1. LaCuO₃ (space group No. 57): r²SCAN electron Frohlich coupling 2.96, electron polaron binding 143 meV, mean longitudinal polar phonon 46 meV